Calculated properties

Task: estimate the r²SCAN+D3(BJ) result for a sheet of Sn3Ge2Se10 (C2/m, No. 12) (2-layer-thick film).
Answer: mean NN distance 2.617 Å, height difference Δz between the highest and lowest atoms 9.457 Å and average interlayer spacing 6.194 Å

Q: What does r2SCAN give for intermetallic La3Rh2AgIn3 (P-62m, No. 189)?
A: The elastic constant C11 is 108 GPa, the elastic constant C12 is 59.3 GPa, the elastic constant C13 is 70.4 GPa, the elastic constant C33 is 117 GPa and the elastic constant C44 is 39.5 GPa.

Q: What does r²SCAN+rVV10 give for Ba2GeSb2 (P21/c)?
A: The electric field gradient V_zz at Ge is 8.28 ×10²¹ V/m², the η of the EFG at Ge is 0.64, the Ge NQCC (absolute value) is 39.3 MHz and the highest-frequency Ge NQR line is 6.32 MHz.

Q: What does r2SCAN give for NaSrAs (sodium strontium arsenide) (P-62m, No. 189)?
A: The modulus of rigidity (G) is 29 GPa and the elastic modulus is 69 GPa.

Q: What does r2SCAN give for BaPdCuGa (R3m) (+3% biaxial strain in the (0001) plane, other dimensions held) (remark: without LO-TO splitting)?
A: The ω_max(Γ) is 167 cm⁻¹.

Task: estimate the r2SCAN result for Cd2ScSbO6 (R3, No. 146).
Answer: distance to the convex hull 0.0 meV/atom, E_coh per atom 4.65 eV atom⁻¹, ρ 6.64 g/cm^3 and E_form (SOC) -2.072 eV atom⁻¹

Q: What does HSE06 give for a F dopant on an O site (F_O) in WO(P2O7) (C2/m, No. 12) (4i site at (0.01, 0, 0.76)) (remark: further charges may be stable)?
A: The transition level ε(0/+) measured from the VBM is 2.68 eV and the transition level ε(0/+) measured down from the CBM is 0.91 eV.

Task: estimate the SevenNet-0 (machine-learned potential) result for CuGeBiTe (R3m).
Answer: lowest optical-branch frequency at the BZ center (negative for an imaginary mode) 34.21 cm⁻¹